Calculated properties

When Li3RhO4 (lithium rhodium oxide) (space group Cmmm, no. 65) is calculated with revPBE0, the cell volume (16 atoms) is 143.3 Å³.
When CsYO2 (cesium yttrium oxide) (space group P63/mmc, no. 194) is calculated with r2SCAN0, the volume of the conventional unit cell is 145.8 Å³, the number of atoms in the cell is 8 and the volume per atom is 18.23 Å³.
When Ce4Pt3AuIn2 intermetallic (space group Amm2, no. 38) is calculated with HSE06, the cell volume V is 456.2 Å³ and the number of formula units Z is 2.
When AlIn7As6Sb2 (space group Pm, no. 6) is calculated with BLYP, the unit-cell volume is 520.2 Å³ and the number of formula units Z is 1.
When PbMgZn2Te4 (lead magnesium zinc telluride) (space group P3m1, no. 156) is calculated with LDA, the unit cell volume (8 atoms) is 253.1 Å³.
When Hf4Ni3Au intermetallic (space group Pm, no. 6) is calculated with PBEsol, the conventional cell volume (Z = 1) is 133.9 Å³.
We ran PBEsol on YMn2Cu (space group R3m) (remark: doubtful: the run may have ended in a false, metastable or unconverged electronic or spin state) and found that its unit cell volume (hexagonal axes) is 192.5 Å³, its number of formula units Z is 3 and its volume per atom is 16.04 Å³.
We ran r2SCAN+rVV10 on KSn3As3 (potassium tin arsenide) (space group Pnma, no. 62) and found that its unit cell volume (Z = 4) is 811.2 Å³ and its volume per atom is 28.97 Å³.
We ran PET-OMat-S (machine-learned potential) on Mg14SnSb (magnesium tin antimonide) (space group Amm2, no. 38) and found that its unit cell volume is 739.3 Å³, its number of formula units Z is 2 and its volume per atom is 23.10 Å³.
When Ba2Ru3O10 (barium ruthenium oxide) (space group C2/m, no. 12) is calculated with r²SCAN, the cell volume V (Z = 2) is 422.3 Å³ and the volume per atom is 14.08 Å³.
When ScSbO4 (space group P2/c, no. 13) is calculated with r2SCAN+rVV10, the cell volume V (Z = 2) is 139.1 Å³.
We ran r2SCANh on BiHfO3Br (space group C2/m) and found that its unit cell volume is 438.0 Å³ and its number of atoms in the cell is 24.